compound; space group; theory; result
antifluorite Mg2Ge; Fm-3m; r2SCAN meta-GGA; "volume of the unit cell (12 atoms) 257.9 Å³; volume per atom 21.49 Å³"
Fe4YGe6; I-42m, #121; r2SCAN meta-GGA; volume of the unit cell (22 atoms) 338.1 Å³
KScTe2; P63/mmc; HSE06 hybrid DFT; "volume of the unit cell (8 atoms) 261.1 Å³; volume per atom 32.64 Å³"
AuVTi2; P4_2/mmc, #131; r2SCAN meta-GGA; "volume of the unit cell (Z = 2) 124.7 Å³; volume per atom 15.59 Å³"
Al2Ir3Mo; P4/mmm, #123; r2SCAN meta-GGA; volume of the unit cell (Z = 1) 83.29 Å³
ThMg2C2; P-3m1; r2SCAN+rVV10; "volume of the unit cell 78.30 Å³; number of atoms in the cell 5"
AgAlS2O8; C2/m; r2SCAN meta-GGA; "volume of the unit cell (24 atoms) 287.7 Å³; volume per atom 11.99 Å³"
Ni3GaTe2; P63/mmc; DFT-LDA; "volume of the unit cell (12 atoms) 204.5 Å³; volume per atom 17.04 Å³"
Ge3S2Te; P-3m1, #164; r2SCAN meta-GGA; volume of the unit cell (6 atoms) 131.1 Å³
Ga2AgAs; P4/mmm, #123; r2SCAN+rVV10; volume of the unit cell (Z = 1) 72.72 Å³
ZrHf2Se3Te3; Cm, #8; PBE+D3(BJ); "volume of the unit cell 481.1 Å³; number of formula units Z 2"
Pb2SnSTeSe; Imm2; r2SCAN meta-GGA; volume of the unit cell (Z = 2) 359.3 Å³
omega-titanium; -; HSEsol; volume of the unit cell (3 atoms) 49.35 Å³
SrSiVBiO8; P3, #143; mBEEF; "volume of the unit cell (12 atoms) 165.9 Å³; volume per atom 13.83 Å³"
Pt2B; Pa-3; r2SCAN meta-GGA; "volume of the unit cell 152.5 Å³; number of atoms in the cell 12"
ordered Cs0.5RbNa1.5P; R-3m, #166; r2SCAN meta-GGA; volume of the unit cell (hexagonal axes, 24 atoms) 870.1 Å³
TlPd5Sb; P4/mmm, #123; r2SCAN meta-GGA; "volume of the unit cell 123.5 Å³; number of atoms in the cell 7"
AlPt7; Fm-3m, #225; OFR2; volume of the unit cell (32 atoms) 476.7 Å³
Nb3MnO6; P6_322, #182; r2SCAN meta-GGA; volume of the unit cell (20 atoms) 243.6 Å³
ScNi2CuZn2; P6/mmm; r2SCAN meta-GGA; "volume of the unit cell (18 atoms) 250.7 Å³; volume per atom 13.93 Å³"
In4MgSb4S; R3m, #160; DFT (PBEsol); "volume of the unit cell (hexagonal axes) 974.8 Å³; number of atoms in the cell 30; volume per atom 32.49 Å³"
FeVB2O6; R-3, #148; HSE06 hybrid DFT; volume of the unit cell (hexagonal axes, Z = 3) 268.2 Å³
CdZnIn4O8; F-43m; SevenNet-l3i5 (machine-learned potential); "volume of the unit cell 778.9 Å³; number of atoms in the cell 56"
CuAgSe2; C2/m, #12; r2SCAN meta-GGA; volume of the unit cell (8 atoms) 165.4 Å³